First-principles data

When tetragonal Ta<sub>2</sub>Be in I4/mcm, tetragonal is calculated with GGA-PBE, the volume of the conventional unit cell is 178.6 Å³ and the number of atoms in the cell is 12.
We ran r2SCAN+rVV10 on cubic Co<sub>3</sub>In<sub>3</sub>P<sub>4</sub> in Fm-3m, cubic and found that its volume of the conventional unit cell (80 atoms) is 1289 Å³.
When orthorhombic MoAl in Pmma, orthorhombic is calculated with GGA-PBEsol, the volume of the conventional unit cell (4 atoms) is 59.85 Å³.
When monoclinic BiSbSe<sub>3</sub> in P2<sub>1</sub>/m, monoclinic is calculated with PET-OMat-S (machine-learned potential), the volume of the conventional unit cell is 315.5 Å³ and the number of formula units Z is 2.
When Ca2Ag9In in R-3m is calculated with r²SCAN, the volume of the conventional unit cell (hexagonal axes, 36 atoms) is 751.0 Å³ and the volume per atom is 20.86 Å³.
We ran r²SCAN on cubic Zr<sub>3</sub>TlO in Pm-3m, cubic and found that its volume of the conventional unit cell (5 atoms) is 91.90 Å³ and its volume per atom is 18.38 Å³.
We ran GGA-PBEsol on monoclinic LuInSc<sub>2</sub>Tl<sub>4</sub>Se<sub>8</sub> in C2/m, monoclinic and found that its volume of the conventional unit cell is 828.5 Å³, its number of atoms in the cell is 32 and its volume per atom is 25.89 Å³.
We ran r²SCAN on CaWON2 in Pmc21 and found that its volume of the conventional unit cell is 128.4 Å³ and its number of formula units Z is 2.
When tetragonal NpRh<sub>2</sub>As<sub>2</sub> in I4/mmm, tetragonal is calculated with GGA-PBE, the volume of the conventional unit cell is 178.2 Å³ and the number of atoms in the cell is 10.
When orthorhombic Mg<sub>2</sub>SbAsO<sub>6</sub> in Cmcm, orthorhombic is calculated with MACE-MPA-0 (machine-learned potential), the volume of the conventional unit cell (40 atoms) is 541.1 Å³.
We ran MACE-MPA-0 (machine-learned potential) on orthorhombic HfTaSi<sub>2</sub> in Pmmn, orthorhombic and found that its volume of the conventional unit cell is 133.2 Å³ and its number of atoms in the cell is 8.
We ran HSE on trigonal Zn<sub>6</sub>TeS<sub>5</sub> in P31m, trigonal and found that its volume of the conventional unit cell is 255.4 Å³ and its number of atoms in the cell is 12.
When HfZrO4 in R-3m is calculated with MACE-MPA-0 (machine-learned potential), the volume of the conventional unit cell (hexagonal axes, 18 atoms) is 200.9 Å³.
When LaZn4 in I4/mmm is calculated with GGA-PBEsol, the volume of the conventional unit cell (10 atoms) is 183.7 Å³.
When tetragonal calcium orthostannate in I4/mmm, tetragonal is calculated with GGA-PBEsol, the volume of the conventional unit cell is 191.9 Å³ and the number of atoms in the cell is 14.
When monoclinic LaAlSeS in Pm, monoclinic is calculated with r²SCAN, the volume of the conventional unit cell (Z = 1) is 95.65 Å³ and the volume per atom is 23.91 Å³.